Computed values

| Formula | Symmetry | Functional | Cell volume (Z = 1) [Å³] | Volume per atom [Å³] |
|---|---|---|---|---|
| LuSc3Au4Sn4 | P-43m | r²SCAN+rVV10 | 271.3 | 22.61 |